Computed values

B2 caesium iodide was studied in optB86b-vdW, where its frequency of the q = 0 transverse optical mode equals 64.2 cm^-1. In the lab, it shows a zone-centre TO phonon of 62 cm⁻¹ (infrared reflectivity oscillator fit).